Simulation summary

Formula	Space group	Method	Result
SmIr2Ge2	I4/mmm	PBEsol	volume of the unit cell (10 atoms) 178.2 Å³
Hf2CoAuSn2	R3m	MACE-MPA-0 (machine-learned potential)	unit cell volume (hexagonal axes) 371.8 Å³; number of atoms in the cell 18
monoclinic Au₂NaK₃As₂	Pm	r2SCAN+rVV10	volume of the unit cell 217.5 Å³; number of formula units Z 1; volume per atom 27.19 Å³
hexagonal NbTa₄N₅	P-6m2	SevenNet-l3i5 (machine-learned potential)	cell volume 109.8 Å³; number of atoms in the cell 10
monoclinic WHfO₅	Pm	SevenNet-0 (machine-learned potential)	unit cell volume 100.3 Å³; number of atoms in the cell 7
tetragonal GaNiY₂	P4/mmm	PBEsol	unit cell volume (Z = 1) 81.02 Å³
monoclinic Cr₂MnNa₂O₆	C2/m	r2SCAN+U	cell volume V 239.4 Å³; number of atoms in the cell 22
monoclinic Sb₂AsS₂	C2/m	optB86b-vdW	unit-cell volume (Z = 4) 485.8 Å³; volume per atom 24.29 Å³